Simulation summary

## NiAl₆ in R-3m
MACE-MPA-0 (machine-learned potential) results
unit-cell volume (hexagonal axes, Z = 3): 322.5 Å³
volume per atom: 15.36 Å³

## C15 MgZn₂
GGA-PBEsol results
unit-cell volume (Z = 8): 382.6 Å³
volume per atom: 15.94 Å³

## skutterudite CeFe₄P₁₂
r²SCAN results
unit-cell volume: 467.5 Å³
number of formula units Z: 2
volume per atom: 13.75 Å³

## ZrPt4 in I4/m
GGA-PBE results
unit-cell volume (Z = 2): 165.8 Å³

## TiV₃Mo₄Pd₄ in I4mm
HSE results
unit-cell volume (Z = 2): 352.4 Å³
volume per atom: 14.68 Å³

## Yb₃Ag₄ in R-3
r²SCAN results
unit-cell volume (hexagonal axes): 979.4 Å³
number of atoms in the cell: 42

## Cs₅AuTe₂ in C2/c
GGA-PBE results
unit-cell volume: 2076 Å³
number of atoms in the cell: 32

## C₁₀H₂₄AlNO in P-1
r2SCAN+rVV10 results
unit-cell volume (Z = 2): 585.3 Å³

## goslarite (ZnSO₄·7H₂O)
DFT-LDA results
unit-cell volume: 877.0 Å³
number of formula units Z: 4

## Y₂FeS₅ in P2₁/c
r2SCAN+rVV10 results
unit-cell volume: 645.1 Å³
number of formula units Z: 4

## Sn₂Ge₅Te₇ in R-3m
r²SCAN results
unit-cell volume (hexagonal axes, Z = 3): 1183 Å³

## Rb₃CoH₆ in Fm-3m
MACE-MPA-0 (machine-learned potential) results
unit-cell volume: 601.1 Å³
number of atoms in the cell: 40

## La₂Pd₃CuGa₄ in P-4m2
r²SCAN results
unit-cell volume: 193.7 Å³
number of formula units Z: 1
volume per atom: 19.37 Å³

## La₂GaSi₂ in Immm
PET-MAD-S 1.6 (machine-learned potential) results
unit-cell volume: 235.5 Å³
number of formula units Z: 2

## MgZnO₂ in P3m1
MACE-MPA-0 (machine-learned potential) results
unit-cell volume: 147.2 Å³
number of formula units Z: 3

## Ba₃ZrNb₂O₉ in P4/mmm
GGA-PBEsol results
unit-cell volume (Z = 1): 208.1 Å³

## Ca₂Ir₃AuGe₄ in P-4m2
r²SCAN results
unit-cell volume: 185.1 Å³
number of formula units Z: 1

## Cd₃Hg₅S₆Se₂ in P3m1
Stillinger-Weber (force field) results
unit-cell volume (16 atoms): 411.4 Å³

## In2Si2O5 in Fm-3m
r²SCAN results
unit-cell volume (Z = 16): 2863 Å³

## AgGaSSe in I2₁2₁2₁
HSE results
unit-cell volume (Z = 4): 372.3 Å³
volume per atom: 23.27 Å³

## Heusler Pd₂MnSb in Fm-3m
r²SCAN results
unit-cell volume (Z = 4): 267.8 Å³

## Li₂YAlSeS₃ in Pm
vdW-DF-cx results
unit-cell volume (8 atoms): 150.1 Å³

## IrCo₃Si₈ in Cmmm
SevenNet-0 (machine-learned potential) results
unit-cell volume (24 atoms): 327.3 Å³

## Cd₃HgTe₄ in Amm2
Stillinger-Weber (force field) results
unit-cell volume: 587.1 Å³
number of formula units Z: 2